Simulation summary

## La0.875Bi0.125VO4 (space group I41/amd), random alloy
DFT-r2SCAN results
mean nearest neighbour distances (La–O): 2.51 Å
mean nearest neighbour distances (Bi–O): 2.47 Å

## Pb0.622Cd0.378S (space group Fm-3m), random alloy
r²SCAN+rVV10 results
mean nearest neighbour distances (Pb–S): 2.95 Å
mean nearest neighbour distances (Cd–S): 2.78 Å

## W₀.₇₃₈Mo₀.₂₆₂S₂ (space group P6₃/mmc), configurationally random alloy
r²SCAN+rVV10 results
mean nearest neighbour distances (W–S): 2.40 Å
mean nearest neighbour distances (Mo–S): 2.41 Å

## Ta₅Si₂.₂₅Ga₀.₇₅ (space group I4/mcm), configurationally random alloy
DFT-r2SCAN results
mean nearest neighbour distances (Ta–Si): 2.67 Å
mean nearest neighbour distances (Ta–Ga): 2.70 Å
mean nearest neighbour distances (Si–Si): 2.41 Å
mean nearest neighbour distances (Si–Ga): 2.42 Å